Calculated properties

wulfenite (PbMoO₄)
functional: PET-OMat-S (machine-learned potential)
conventional cell volume (24 atoms): 372.3 Å³
volume per atom: 15.51 Å³

MgVGe (P4/nmm)
functional: DFT-HSE06
conventional cell volume (6 atoms): 99.09 Å³

(C₂H₆O)₂(Br₂) (C2/m)
functional: r2SCAN+D4
conventional cell volume (Z = 2): 459.6 Å³

Sn4SbP2 (R-3m)
functional: DFT-r2SCAN
conventional cell volume (hexagonal axes): 531.7 Å³
number of formula units Z: 3
volume per atom: 25.32 Å³

KYTe₂ (R3m)
functional: DFT-PBEsol
conventional cell volume (hexagonal axes, 12 atoms): 412.9 Å³
volume per atom: 34.40 Å³

PdPt₂Si₄ (R-3m)
functional: DFT-PBEsol
conventional cell volume (hexagonal axes, 21 atoms): 331.0 Å³

Cs₂CrO₄ (Pnma)
functional: DFT-PBEsol
conventional cell volume (Z = 4): 579.3 Å³

MgSnN₂ (P3m1)
functional: DFT-PBE
conventional cell volume (Z = 1): 57.83 Å³

WPt₂Ni₂ (C2/m)
functional: DFT-PBEsol
conventional cell volume (Z = 2): 132.4 Å³

cubic CaCoO₃
functional: DFT-r2SCAN
conventional cell volume: 51.40 Å³
number of atoms in the cell: 5

Li₂LaLuPd₂Sn₂ (P-4m2)
functional: DFT-r2SCAN
conventional cell volume (Z = 1): 157.6 Å³

Pd₂SiGe (Pmc2₁)
functional: DFT-r2SCAN
conventional cell volume: 123.8 Å³
number of formula units Z: 2